When La3NiPt (P21/m, #11) is calculated with r2SCAN, the calculated E_gap with SO coupling is 0.00 eV.
We ran r2SCAN on YSc2Au2 (P4/mbm, #127) and found that its calculated E_gap with SO coupling is 0.00 eV.
When BaAu2Zn3 (P6/mmm, #191) is calculated with r2SCAN, the calculated E_gap with SO coupling is 0.00 eV.
We ran HSE06 on RhSnSb (P21/c) and found that its calculated E_gap with SO coupling is 0.00 eV.
When In4SnBi (Pmmn) is calculated with r2SCAN, the calculated E_gap with SO coupling is 0.00 eV.
When V6WGe (Amm2, #38) is calculated with r2SCAN, the calculated E_gap with SO coupling is 0.00 eV.
We ran derived from HSE06 and from r2SCAN's bands fitted to HSE06's (with spin-orbit coupling) on 6H-GaP (P63mc, #186) (temperature: 300, bands: hse06, carriers: holes, doping: 19) and found that its calculated E_gap with SO coupling is 2.20 eV. In the lab, GaP (F-43m) shows a band gap of 2.35 eV.
When La2Y2Pt3 (I213, #199) is calculated with r2SCAN, the calculated E_gap with SO coupling is 0.00 eV.